DFT results

r2SCAN meta-GGA run on Ba-Mg-In compound Ba8MgIn2 [Immm] finished: energy above hull = 50 meV/atom, cohesive energy = 2.29 eV/atom, states at Fermi level = 0.63 per eV per atom, unenhanced Sommerfeld coefficient = 16.2 mJ/(mol K²), density = 4.34 g/cm³
r2SCAN meta-GGA run on CaCrFeC2 [I-4m2] finished: energy above hull = 130 meV/atom, cohesive energy = 5.10 eV/atom, states at Fermi level = 0.40 per eV per atom, unenhanced Sommerfeld coefficient = 4.65 mJ/(mol K²), density = 4.57 g/cm³